First-principles data

SCAN run on InGa₃As₂P₂ in Pmm2 (remark: doubtful: it includes the strain energy of another functional's geometry) finished: formation energy from the elements = -0.4 eV/atom
DFT-r2SCAN run on MgCd₂WO₆ in P2₁/c finished: formation energy from the elements = -2.1 eV/atom
r2SCAN+rVV10 run on C₄H₄BrCuO₄PS in P2₁/c finished: formation energy from the elements = -0.6 eV/atom
r2SCAN+rVV10 run on CsFePuSe₃ in Cmcm finished: formation energy from the elements = -1.4 eV/atom